{"compound": "Au₂AsP₂", "space_group": "C2/m", "method": "r2SCAN", "cell volume V (Z = 4) [Å³]": 401.6}
{"compound": "WTa₂O₇", "space_group": "C2/m", "method": "r2SCAN+rVV10", "cell volume V [Å³]": 808.8, "number of formula units Z": 6}